[r2SCAN meta-GGA] La₂Pt₆GeB (I4mm): average volume of lanthanum atoms by Bader partitioning = 19.3 Å^3, average volume of platinum atoms by Bader partitioning = 20.6 Å^3, average volume of germanium atoms by Bader partitioning = 12.6 Å^3, average volume of boron atoms by Bader partitioning = 7.5 Å^3
[HSE06 with spin–orbit coupling] BaSn₂ (P3̄m1): intrinsic carrier concentration n_i at room temperature = 1.3e+19 per cm³, intrinsic carrier concentration n_i at T = 600 K = 3.4e+19 per cm³, intrinsic carrier concentration n_i at T = 900 K = 6.5e+19 per cm³
[r2SCAN+rVV10] BaAu2SiSe4 (I222): shortest Si–Se bond length = 2.30 Å, shortest Au–Se bond length = 2.45 Å, shortest Ba–Se bond length = 3.37 Å
[BEEF-vdW] HfZrCoSi₂ (I4̄m2): cell volume per atom = 16.7 Å^3/atom
[r2SCAN+rVV10] Cs₂LiNbS₄ (P1̄): phonon free energy at 50 K = 33 meV/atom, phonon free energy at 100 K = 27 meV/atom, phonon free energy at 200 K = 3 meV/atom, phonon free energy at 298 K = -31 meV/atom, phonon free energy at 600 K = -177 meV/atom, phonon free energy at 1000 K = -429 meV/atom
[r2SCAN meta-GGA] Rb₂LuGaCl₆ (R3̄): static dielectric constant = 14.6
[r2SCAN meta-GGA] Sr₂Zn₁₅In₂ (R3̄m): theoretical band gap = 0.00 eV
[r2SCAN+rVV10] La4As2PSe (P2/m): elastic constant C46 = 21.1 GPa